First-principles data

Formula & Space group & Functional & Lattice energy (E$_{latt}$) [kJ mol⁻¹] \\
\hline
Al(PF6)3 & R32 & r2SCAN+rVV10 & 102.0 \\